Compound & Space group & Functional & Result \\
\hline
BiSb & R3m & DFT-PBEsol & unit cell volume (hexagonal axes, 6 atoms) 192.9 Å³ \\
Pb$_3$GeO & No. 74 & BEEF-vdW & unit cell volume 514.7 Å³; number of formula units Z 4 \\